Simulation summary

| Compound | Space group | Theory | Electron mass (in the ab plane) [m_e] | Electron mass (along c) [m_e] |
|---|---|---|---|---|
| Ge1 K1 Sb1 | R3m | r²SCAN+rVV10 | 0.22 | 0.62 |